{"compound": "Ca3MgSc3Se8", "space_group": "#166", "method": "DFT-r2SCAN", "resistivity times mean free path along worst axis [×10⁻¹⁶ Ω m²]": 44.7}